{"formula": "MnMoV4", "sg": "P4/mmm", "xc": "r2SCAN", "electric field gradient (EFG) V_zz at molybdenum nuclei [×10²¹ V/m²]": -0.87, "quadrupole asymmetry parameter for molybdenum": 0.00, "absolute value of the nuclear quadrupole coupling constant of molybdenum [MHz]": 0.460, "Mo NQR frequency ν_NQR (highest line) [MHz]": 0.138, "electric field gradient (EFG) V_zz at manganese nuclei [×10²¹ V/m²]": -2.00, "quadrupole asymmetry parameter for manganese": 0.00}
{"formula": "PtRh2Mn", "sg": "P4/mmm", "xc": "r2SCAN", "electric field gradient (EFG) V_zz at manganese nuclei [×10²¹ V/m²]": -0.81, "absolute value of the nuclear quadrupole coupling constant of manganese [MHz]": 6.48, "Mn NQR frequency ν_NQR (highest line) [MHz]": 1.93, "electric field gradient (EFG) V_zz at rhodium nuclei [×10²¹ V/m²]": 2.33, "quadrupole asymmetry parameter for rhodium": 0.03}
{"formula": "Bi2Ga2Au5", "sg": "P-1", "xc": "r2SCAN", "electric field gradient (EFG) V_zz at gallium nuclei [×10²¹ V/m²]": 8.35, "quadrupole asymmetry parameter for gallium": 0.40, "absolute value of the nuclear quadrupole coupling constant of gallium [MHz]": 34.5, "Ga NQR frequency ν_NQR (highest line) [MHz]": 17.7, "electric field gradient (EFG) V_zz at bismuth nuclei [×10²¹ V/m²]": 22.2, "quadrupole asymmetry parameter for bismuth": 0.34}
{"formula": "Ca2FeH6 (calcium iron hydride)", "sg": "Fm-3m", "xc": "r2SCAN", "electric field gradient (EFG) V_zz at calcium nuclei [×10²¹ V/m²]": 0.00, "electric field gradient (EFG) V_zz at iron nuclei [×10²¹ V/m²]": 0.00, "electric field gradient (EFG) V_zz at hydrogen nuclei [×10²¹ V/m²]": 0.81, "quadrupole asymmetry parameter for hydrogen": 0.00, "absolute value of the nuclear quadrupole coupling constant of hydrogen [MHz]": 0.056, "H NQR frequency ν_NQR (highest line) [MHz]": 0.042}
{"formula": "IrMgAc2O6", "sg": "P2_1/c", "xc": "r2SCAN", "electric field gradient (EFG) V_zz at magnesium nuclei [×10²¹ V/m²]": 0.47, "quadrupole asymmetry parameter for magnesium": 0.74, "absolute value of the nuclear quadrupole coupling constant of magnesium [MHz]": 2.28, "Mg NQR frequency ν_NQR (highest line) [MHz]": 0.629, "electric field gradient (EFG) V_zz at actinium nuclei [×10²¹ V/m²]": -13.6, "quadrupole asymmetry parameter for actinium": 0.44}
{"formula": "Pt7ScBa2As3", "sg": "I-4m2", "xc": "r2SCAN", "electric field gradient (EFG) V_zz at barium nuclei [×10²¹ V/m²]": 5.49, "quadrupole asymmetry parameter for barium": 0.50, "absolute value of the nuclear quadrupole coupling constant of barium [MHz]": 31.3, "Ba NQR frequency ν_NQR (highest line) [MHz]": 16.3, "electric field gradient (EFG) V_zz at scandium nuclei [×10²¹ V/m²]": -0.07, "quadrupole asymmetry parameter for scandium": 0.00}
{"formula": "Zn7Cu", "sg": "P-6m2", "xc": "r2SCAN", "electric field gradient (EFG) V_zz at copper nuclei [×10²¹ V/m²]": -0.52, "quadrupole asymmetry parameter for copper": 0.00, "absolute value of the nuclear quadrupole coupling constant of copper [MHz]": 2.76, "Cu NQR frequency ν_NQR (highest line) [MHz]": 1.38}
{"formula": "SnBaTl2Se4", "sg": "I-42m", "xc": "r2SCAN+rVV10", "electric field gradient (EFG) V_zz at tin nuclei [×10²¹ V/m²]": 0.34, "quadrupole asymmetry parameter for tin": 0.00, "electric field gradient (EFG) V_zz at selenium nuclei [×10²¹ V/m²]": 29.7, "quadrupole asymmetry parameter for selenium": 0.07}
{"formula": "Sr2CaB2O6", "sg": "R-3m", "xc": "r2SCAN", "electric field gradient (EFG) V_zz at strontium nuclei [×10²¹ V/m²]": 7.39, "quadrupole asymmetry parameter for strontium": 0.00, "absolute value of the nuclear quadrupole coupling constant of strontium [MHz]": 54.5, "Sr NQR frequency ν_NQR (highest line) [MHz]": 9.08, "electric field gradient (EFG) V_zz at calcium nuclei [×10²¹ V/m²]": -3.69, "quadrupole asymmetry parameter for calcium": 0.00}
{"formula": "C12H17IO3", "sg": "P2_1", "xc": "r2SCAN+rVV10", "electric field gradient (EFG) V_zz at iodine nuclei [×10²¹ V/m²]": 96.0, "quadrupole asymmetry parameter for iodine": 0.05, "absolute value of the nuclear quadrupole coupling constant of iodine [MHz]": 1597, "I NQR frequency ν_NQR (highest line) [MHz]": 479}
{"formula": "Ba2Pd6As3", "sg": "P-62m", "xc": "r2SCAN", "electric field gradient (EFG) V_zz at barium nuclei [×10²¹ V/m²]": 0.75, "quadrupole asymmetry parameter for barium": 0.00, "absolute value of the nuclear quadrupole coupling constant of barium [MHz]": 4.30, "Ba NQR frequency ν_NQR (highest line) [MHz]": 2.15, "electric field gradient (EFG) V_zz at arsenic nuclei [×10²¹ V/m²]": -5.94, "quadrupole asymmetry parameter for arsenic": 0.31}
{"formula": "MnBiSe2Br", "sg": "Pnma", "xc": "r2SCAN+rVV10", "electric field gradient (EFG) V_zz at bismuth nuclei [×10²¹ V/m²]": -23.9, "quadrupole asymmetry parameter for bismuth": 0.16, "absolute value of the nuclear quadrupole coupling constant of bismuth [MHz]": 243, "Bi NQR frequency ν_NQR (highest line) [MHz]": 40.5, "electric field gradient (EFG) V_zz at manganese nuclei [×10²¹ V/m²]": -2.43, "quadrupole asymmetry parameter for manganese": 0.43}
{"formula": "SrCaPt8B2", "sg": "P6/mmm", "xc": "r2SCAN", "electric field gradient (EFG) V_zz at strontium nuclei [×10²¹ V/m²]": 8.51, "quadrupole asymmetry parameter for strontium": 0.00, "absolute value of the nuclear quadrupole coupling constant of strontium [MHz]": 62.7, "Sr NQR frequency ν_NQR (highest line) [MHz]": 10.5, "electric field gradient (EFG) V_zz at calcium nuclei [×10²¹ V/m²]": 2.22, "quadrupole asymmetry parameter for calcium": 0.00}
{"formula": "IrNiTi", "sg": "P6_3/mmc", "xc": "r2SCAN", "electric field gradient (EFG) V_zz at titanium nuclei [×10²¹ V/m²]": 2.95, "quadrupole asymmetry parameter for titanium": 0.00, "absolute value of the nuclear quadrupole coupling constant of titanium [MHz]": 17.6, "Ti NQR frequency ν_NQR (highest line) [MHz]": 3.77, "electric field gradient (EFG) V_zz at nickel nuclei [×10²¹ V/m²]": 2.98, "quadrupole asymmetry parameter for nickel": 0.00}
{"formula": "Ga2CaSr2", "sg": "R-3m", "xc": "r2SCAN", "electric field gradient (EFG) V_zz at strontium nuclei [×10²¹ V/m²]": 0.05, "quadrupole asymmetry parameter for strontium": 0.00, "absolute value of the nuclear quadrupole coupling constant of strontium [MHz]": 0.338, "Sr NQR frequency ν_NQR (highest line) [MHz]": 0.056, "electric field gradient (EFG) V_zz at calcium nuclei [×10²¹ V/m²]": 0.08, "quadrupole asymmetry parameter for calcium": 0.00}
{"formula": "SnNS", "sg": "P2_1/c", "xc": "r2SCAN+rVV10", "electric field gradient (EFG) V_zz at tin nuclei [×10²¹ V/m²]": -19.1, "quadrupole asymmetry parameter for tin": 0.01, "electric field gradient (EFG) V_zz at nitrogen nuclei [×10²¹ V/m²]": -11.3, "quadrupole asymmetry parameter for nitrogen": 0.02, "absolute value of the nuclear quadrupole coupling constant of nitrogen [MHz]": 5.59, "N NQR frequency ν_NQR (highest line) [MHz]": 4.22}
{"formula": "Ga3Zn2Y2", "sg": "Cmcm", "xc": "r2SCAN", "electric field gradient (EFG) V_zz at zinc nuclei [×10²¹ V/m²]": -2.83, "quadrupole asymmetry parameter for zinc": 0.51, "absolute value of the nuclear quadrupole coupling constant of zinc [MHz]": 8.34, "Zn NQR frequency ν_NQR (highest line) [MHz]": 2.39}
{"formula": "Sn2AgPdLa", "sg": "P4/nmm", "xc": "r2SCAN", "electric field gradient (EFG) V_zz at lanthanum nuclei [×10²¹ V/m²]": 5.90, "quadrupole asymmetry parameter for lanthanum": 0.00, "absolute value of the nuclear quadrupole coupling constant of lanthanum [MHz]": 29.4, "La NQR frequency ν_NQR (highest line) [MHz]": 6.29, "electric field gradient (EFG) V_zz at palladium nuclei [×10²¹ V/m²]": -1.17, "quadrupole asymmetry parameter for palladium": 0.00}
{"formula": "AcBaO2Br", "sg": "I4mm", "xc": "r2SCAN+rVV10", "electric field gradient (EFG) V_zz at barium nuclei [×10²¹ V/m²]": 7.14, "quadrupole asymmetry parameter for barium": 0.00, "absolute value of the nuclear quadrupole coupling constant of barium [MHz]": 40.7, "Ba NQR frequency ν_NQR (highest line) [MHz]": 20.4, "electric field gradient (EFG) V_zz at actinium nuclei [×10²¹ V/m²]": 48.7, "quadrupole asymmetry parameter for actinium": 0.00}
{"formula": "PdTl2F4", "sg": "C2/m", "xc": "r2SCAN", "electric field gradient (EFG) V_zz at thallium nuclei [×10²¹ V/m²]": -3.03, "quadrupole asymmetry parameter for thallium": 0.04, "electric field gradient (EFG) V_zz at fluorine nuclei [×10²¹ V/m²]": 13.7, "quadrupole asymmetry parameter for fluorine": 0.05}
{"formula": "Cu3P2S8", "sg": "P-3m1", "xc": "r2SCAN+rVV10", "electric field gradient (EFG) V_zz at copper nuclei [×10²¹ V/m²]": -6.41, "quadrupole asymmetry parameter for copper": 0.24, "absolute value of the nuclear quadrupole coupling constant of copper [MHz]": 34.1, "Cu NQR frequency ν_NQR (highest line) [MHz]": 17.2, "electric field gradient (EFG) V_zz at phosphorus nuclei [×10²¹ V/m²]": -2.39, "quadrupole asymmetry parameter for phosphorus": 0.00}
{"formula": "Sc4As3Se", "sg": "Cmmm", "xc": "r2SCAN", "electric field gradient (EFG) V_zz at selenium nuclei [×10²¹ V/m²]": -0.90, "quadrupole asymmetry parameter for selenium": 0.29}
{"formula": "SnAu2Mg", "sg": "Pm", "xc": "r2SCAN", "electric field gradient (EFG) V_zz at magnesium nuclei [×10²¹ V/m²]": 0.22, "quadrupole asymmetry parameter for magnesium": 0.70, "absolute value of the nuclear quadrupole coupling constant of magnesium [MHz]": 1.04, "Mg NQR frequency ν_NQR (highest line) [MHz]": 0.290, "electric field gradient (EFG) V_zz at tin nuclei [×10²¹ V/m²]": 8.80, "quadrupole asymmetry parameter for tin": 0.35}
{"formula": "TlAgZrF6", "sg": "P312", "xc": "r2SCAN", "electric field gradient (EFG) V_zz at thallium nuclei [×10²¹ V/m²]": 1.21, "quadrupole asymmetry parameter for thallium": 0.02, "electric field gradient (EFG) V_zz at silver nuclei [×10²¹ V/m²]": 3.60, "quadrupole asymmetry parameter for silver": 0.01, "electric field gradient (EFG) V_zz at zirconium nuclei [×10²¹ V/m²]": 2.53, "quadrupole asymmetry parameter for zirconium": 0.00}
{"formula": "Zn3RaCs2F12", "sg": "R-3m", "xc": "r2SCAN", "electric field gradient (EFG) V_zz at zinc nuclei [×10²¹ V/m²]": 2.44, "quadrupole asymmetry parameter for zinc": 0.70, "absolute value of the nuclear quadrupole coupling constant of zinc [MHz]": 7.20, "Zn NQR frequency ν_NQR (highest line) [MHz]": 2.00}
{"formula": "CeLi2KSb2", "sg": "P-3m1", "xc": "r2SCAN+rVV10", "electric field gradient (EFG) V_zz at potassium nuclei [×10²¹ V/m²]": -1.22, "quadrupole asymmetry parameter for potassium": 0.00, "absolute value of the nuclear quadrupole coupling constant of potassium [MHz]": 1.78, "K NQR frequency ν_NQR (highest line) [MHz]": 0.890, "electric field gradient (EFG) V_zz at lithium nuclei [×10²¹ V/m²]": 0.24, "quadrupole asymmetry parameter for lithium": 0.00}
{"formula": "Mn2Pr2O3Se2", "sg": "I4/mmm", "xc": "r2SCAN", "electric field gradient (EFG) V_zz at manganese nuclei [×10²¹ V/m²]": -8.44, "quadrupole asymmetry parameter for manganese": 0.01, "absolute value of the nuclear quadrupole coupling constant of manganese [MHz]": 67.3, "Mn NQR frequency ν_NQR (highest line) [MHz]": 20.2, "electric field gradient (EFG) V_zz at selenium nuclei [×10²¹ V/m²]": 1.27, "quadrupole asymmetry parameter for selenium": 0.00}
{"formula": "MoInCaF6", "sg": "P-31c", "xc": "r2SCAN+U", "electric field gradient (EFG) V_zz at fluorine nuclei [×10²¹ V/m²]": 6.91, "quadrupole asymmetry parameter for fluorine": 0.36}
{"formula": "Pd6B", "sg": "Fddd", "xc": "r2SCAN", "electric field gradient (EFG) V_zz at boron nuclei [×10²¹ V/m²]": -0.07, "quadrupole asymmetry parameter for boron": 0.28, "absolute value of the nuclear quadrupole coupling constant of boron [MHz]": 0.068, "B NQR frequency ν_NQR (highest line) [MHz]": 0.034}
{"formula": "YPd6Zn", "sg": "P4/mmm", "xc": "r2SCAN", "electric field gradient (EFG) V_zz at yttrium nuclei [×10²¹ V/m²]": -0.57, "quadrupole asymmetry parameter for yttrium": 0.00, "electric field gradient (EFG) V_zz at zinc nuclei [×10²¹ V/m²]": -0.50, "quadrupole asymmetry parameter for zinc": 0.00, "absolute value of the nuclear quadrupole coupling constant of zinc [MHz]": 1.49, "Zn NQR frequency ν_NQR (highest line) [MHz]": 0.447}
{"formula": "PdZnO3", "sg": "R-3", "xc": "r2SCAN", "electric field gradient (EFG) V_zz at zinc nuclei [×10²¹ V/m²]": 3.60, "quadrupole asymmetry parameter for zinc": 0.00, "absolute value of the nuclear quadrupole coupling constant of zinc [MHz]": 10.6, "Zn NQR frequency ν_NQR (highest line) [MHz]": 3.19, "electric field gradient (EFG) V_zz at oxygen nuclei [×10²¹ V/m²]": -11.6, "quadrupole asymmetry parameter for oxygen": 0.21}
{"formula": "AgPd5P2", "sg": "Immm", "xc": "r2SCAN", "electric field gradient (EFG) V_zz at silver nuclei [×10²¹ V/m²]": 5.26, "quadrupole asymmetry parameter for silver": 0.29, "electric field gradient (EFG) V_zz at phosphorus nuclei [×10²¹ V/m²]": 4.62, "quadrupole asymmetry parameter for phosphorus": 0.87}